First-principles data

kyawthuite (BiSbO<sub>4</sub>), (100)-oriented surface, top layer half a layer of Bi, then O, from the bulk band edges / r²SCAN / surface electron affinity (EA) 2.25 eV